First-principles data

Compound & Space group & Theory & Remark & Result \\
\hline
ScGa2 & Cmcm & DFT (r2SCAN) & - & cell volume V 220.8 Å³; number of atoms in the cell 12 \\
Cs$_{2}$Ru$_{8}$Ir$_{4}$Al$_{7}$Ge$_{3}$Si$_{2}$ & I4/mmm & DFT (r2SCAN) & - & volume of the conventional unit cell (52 atoms) 958.4 Å³ \\
Hg$_{5}$In$_{2}$Te$_{8}$ & I$\bar{4}$m2 & r2SCAN+rVV10 & - & unit-cell volume 1042 Å³; number of formula units Z 2; volume per atom 34.72 Å³ \\
LiAu$_{3}$Hf$_{2}$O$_{6}$ & C2/m & DFT (r2SCAN) & - & cell volume 333.1 Å³; number of atoms in the cell 24; volume per atom 13.88 Å³ \\
AgAl$_{3}$ & Pmmm & DFT (r2SCAN) & - & volume of the unit cell 65.50 Å³; number of atoms in the cell 4 \\
Cs$_{2}$NaIrCl$_{6}$ & P$\bar{3}$m1 & DFT-PBEsol & - & unit cell volume 295.7 Å³; number of formula units Z 1 \\
T2-phase sodium niobate & - & SevenNet-0 (machine-learned potential) & - & cell volume 124.6 Å³; number of atoms in the cell 10 \\
TaGeSi & I4mm & DFT-PBEsol & - & volume of the unit cell 90.78 Å³; number of formula units Z 2 \\
TaMo & Cmmm & PET-OMAD-S (machine-learned potential) & - & conventional cell volume 65.44 Å³; number of atoms in the cell 4 \\
alpha-zirconium & - & DFT (r2SCAN) & - & cell volume (2 atoms) 47.04 Å³; volume per atom 23.52 Å³ \\
KAcSeTe & R3m & DFT-PBEsol & - & conventional cell volume (hexagonal axes) 440.1 Å³; number of atoms in the cell 12 \\
Mg2HfZrSb4 & P2/m & DFT-PBEsol & - & volume of the conventional unit cell (8 atoms) 199.2 Å³ \\
CaFeAl$_{4}$ & Pmma & DFT (r2SCAN) & - & cell volume V 213.5 Å³; number of atoms in the cell 12 \\
tin sesquisulfide (Sn$_{2}$S$_{3}$) & C2/m & BEEF-vdW & - & unit cell volume 255.0 Å³; number of atoms in the cell 10 \\
Sn2SSeTe2 & P3m1 & BEEF-vdW & doubtful: it relaxed to a cell whose proportions differ from the given one's by over 8% & unit cell volume (6 atoms) 181.3 Å³ \\
beta-tin monoselenide & - & r2SCAN+rVV10 & - & volume of the conventional unit cell 210.9 Å³; number of formula units Z 4 \\
NbW$_{2}$MoS$_{8}$ & P$\bar{6}$m2 & GFN1-xTB (tight binding) & - & unit cell volume 204.2 Å³; number of formula units Z 1 \\
Cu$_{2}$VO$_{5}$ & Pnnm & DFT (r2SCAN) & - & volume of the conventional unit cell 414.7 Å³; number of atoms in the cell 32 \\
K$_{2}$PtS$_{2}$ & Immm & AM05 & - & volume of the unit cell (10 atoms) 241.7 Å³ \\
Ag2CuAu9 & C2/m & DFT (r2SCAN) & - & volume of the unit cell (Z = 2) 409.7 Å³ \\
Sr2ZnMoO6 & Fm-3m & DFT (r2SCAN) & - & volume of the conventional unit cell 498.0 Å³; number of formula units Z 4 \\
NiAg$_{8}$ & I4/mmm & r2SCAN+rVV10 & - & unit cell volume 291.0 Å³; number of atoms in the cell 18; volume per atom 16.17 Å³ \\
rock-salt quicklime & - & r2SCAN+D4 & - & unit cell volume (8 atoms) 109.5 Å³; volume per atom 13.69 Å³ \\
cubic CsO4Cl & F-43m & DFT-PBE & - & conventional cell volume (Z = 4) 531.6 Å³ \\